crystal  symmetry  method  refractive index at 589 nm (E ⊥ c)  refractive index along the c axis at 589 nm
Br6CsLiPu  P-31c, No. 163  r2SCAN+rVV10 shifted to the HSE06 gap  1.91  1.83